Crystal; Space group; Theory; Result
Ni2PtSe4; Fd-3m, cubic; r2SCAN; "field gradient Vzz (Ni) -1.28 ×10²¹ V/m²; field gradient's asymmetry (Ni) 0.00; quadrupole coupling size (Ni) 5.02 MHz; highest NQR line (Ni) 2.51 MHz; field gradient Vzz (Pt) 0.00 ×10²¹ V/m²; field gradient Vzz (Se) 9.10 ×10²¹ V/m²"
C10H9BrN2O3; P-1; r²SCAN+rVV10; "field gradient Vzz (Br) 74.7 ×10²¹ V/m²; field gradient's asymmetry (Br) 0.09; quadrupole coupling size (Br) 558 MHz; highest NQR line (Br) 279 MHz"
C7H13BF3N; P21/m; r²SCAN+rVV10; "field gradient Vzz (B) -0.038 ×10²¹ V/m²; field gradient's asymmetry (B) 0.18; quadrupole coupling size (B) 0.037 MHz; highest NQR line (B) 0.019 MHz; field gradient Vzz (N) -4.45 ×10²¹ V/m²; field gradient's asymmetry (N) 0.03"
MnPd9Te2; P4/mmm, tetragonal; r2SCAN; "field gradient Vzz (Mn) 0.86 ×10²¹ V/m²; field gradient's asymmetry (Mn) 0.00; quadrupole coupling size (Mn) 6.85 MHz; highest NQR line (Mn) 2.05 MHz; field gradient Vzz (Te) 6.36 ×10²¹ V/m²; field gradient's asymmetry (Te) 0.00"
C7H15NO5; P21; r²SCAN+rVV10; "field gradient Vzz (N) -2.60 ×10²¹ V/m²; field gradient's asymmetry (N) 0.79; quadrupole coupling size (N) 1.29 MHz; highest NQR line (N) 1.22 MHz"
Ba4AgAu3; Pm; r2SCAN; "field gradient Vzz (Ag) 5.91 ×10²¹ V/m²; field gradient's asymmetry (Ag) 0.98"
La8As4PS3; R-3m; r²SCAN+rVV10; "field gradient Vzz (P) -0.54 ×10²¹ V/m²; field gradient's asymmetry (P) 0.00; field gradient Vzz (S) 0.68 ×10²¹ V/m²; field gradient's asymmetry (S) 0.81; quadrupole coupling size (S) 1.15 MHz; highest NQR line (S) 0.632 MHz"
YPtAl5; P4/mmm; r2SCAN; "field gradient Vzz (Y) 0.76 ×10²¹ V/m²; field gradient's asymmetry (Y) 0.00"
NaYMgWO6; P21; r2SCAN; "field gradient Vzz (Na) -0.71 ×10²¹ V/m²; field gradient's asymmetry (Na) 0.77; quadrupole coupling size (Na) 1.80 MHz; highest NQR line (Na) 0.983 MHz; field gradient Vzz (Y) -5.68 ×10²¹ V/m²; field gradient's asymmetry (Y) 0.32"
Rb2Pd3ZrS6; Fmmm, orthorhombic; r2SCAN; "field gradient Vzz (Zr) -5.50 ×10²¹ V/m²; field gradient's asymmetry (Zr) 0.05; quadrupole coupling size (Zr) 23.4 MHz; highest NQR line (Zr) 7.02 MHz"
Tl5MnBr8; C2, monoclinic; r²SCAN+U+rVV10; "field gradient Vzz (Mn) -3.95 ×10²¹ V/m²; field gradient's asymmetry (Mn) 0.55; quadrupole coupling size (Mn) 31.5 MHz; highest NQR line (Mn) 8.98 MHz"
SrIn; Pmma, orthorhombic; r2SCAN; "field gradient Vzz (Sr) -1.23 ×10²¹ V/m²; field gradient's asymmetry (Sr) 0.43; quadrupole coupling size (Sr) 9.07 MHz; highest NQR line (Sr) 1.49 MHz; field gradient Vzz (In) -2.38 ×10²¹ V/m²; field gradient's asymmetry (In) 0.44"
LaPdCuSi2; I-4m2, tetragonal; r2SCAN; "field gradient Vzz (La) 1.40 ×10²¹ V/m²; field gradient's asymmetry (La) 0.00; quadrupole coupling size (La) 6.96 MHz; highest NQR line (La) 1.49 MHz; field gradient Vzz (Pd) -0.65 ×10²¹ V/m²; field gradient's asymmetry (Pd) 0.00"
SmNiB4; I4/mmm, tetragonal; r2SCAN; "field gradient Vzz (Ni) -3.43 ×10²¹ V/m²; field gradient's asymmetry (Ni) 0.85; quadrupole coupling size (Ni) 13.4 MHz; highest NQR line (Ni) 7.48 MHz"
BaInAl; Pnma, orthorhombic; r2SCAN; "field gradient Vzz (Ba) 7.53 ×10²¹ V/m²; field gradient's asymmetry (Ba) 0.36; quadrupole coupling size (Ba) 43.0 MHz; highest NQR line (Ba) 22.0 MHz; field gradient Vzz (In) -1.44 ×10²¹ V/m²; field gradient's asymmetry (In) 0.46"
SrPt2GeSb; P21/m, monoclinic; r2SCAN; "field gradient Vzz (Sr) -2.09 ×10²¹ V/m²; field gradient's asymmetry (Sr) 0.61; quadrupole coupling size (Sr) 15.4 MHz; highest NQR line (Sr) 2.49 MHz; field gradient Vzz (Ge) -6.03 ×10²¹ V/m²; field gradient's asymmetry (Ge) 0.29"
V3Rh; Cmcm; r2SCAN; "field gradient Vzz (Rh) -3.56 ×10²¹ V/m²; field gradient's asymmetry (Rh) 0.49"
Ba8InGa2; C2/m, monoclinic; r2SCAN; "field gradient Vzz (In) 3.31 ×10²¹ V/m²; field gradient's asymmetry (In) 0.48; quadrupole coupling size (In) 61.7 MHz; highest NQR line (In) 10.1 MHz; field gradient Vzz (Ga) -3.99 ×10²¹ V/m²; field gradient's asymmetry (Ga) 0.68"
K4NaCuO2Se; P4/mmm, tetragonal; r²SCAN+rVV10; "field gradient Vzz (K) -5.31 ×10²¹ V/m²; field gradient's asymmetry (K) 0.27; quadrupole coupling size (K) 7.74 MHz; highest NQR line (K) 3.92 MHz; field gradient Vzz (Na) -3.99 ×10²¹ V/m²; field gradient's asymmetry (Na) 0.00"
TiRhP; Pnma, orthorhombic; r2SCAN; "field gradient Vzz (P) 1.10 ×10²¹ V/m²; field gradient's asymmetry (P) 0.68"
ordered Cs1.5K0.5ThTe3; C2/m, monoclinic; r²SCAN+rVV10; "field gradient Vzz (K) 1.58 ×10²¹ V/m²; field gradient's asymmetry (K) 0.47; quadrupole coupling size (K) 2.30 MHz; highest NQR line (K) 1.19 MHz; field gradient Vzz (Th) -10.9 ×10²¹ V/m²; field gradient's asymmetry (Th) 0.87"
RbKI2; R-3m; r²SCAN+rVV10; "field gradient Vzz (Rb) -0.58 ×10²¹ V/m²; field gradient's asymmetry (Rb) 0.00; quadrupole coupling size (Rb) 1.88 MHz; highest NQR line (Rb) 0.939 MHz; field gradient Vzz (K) 0.194 ×10²¹ V/m²; field gradient's asymmetry (K) 0.00"
Pd4Pt2Sn; C2/m, monoclinic; r2SCAN; "field gradient Vzz (Sn) -2.17 ×10²¹ V/m²; field gradient's asymmetry (Sn) 0.30"
Bi5CuS8; F-43m, cubic; r²SCAN+rVV10; field gradient Vzz (Cu) 0.00 ×10²¹ V/m²